Computed values

We ran r2SCAN+rVV10 on C<sub>8</sub>H<sub>5</sub>ClO<sub>3</sub> (P2<sub>1</sub>/c) and found that its distance to the next valence band is 0.00 eV.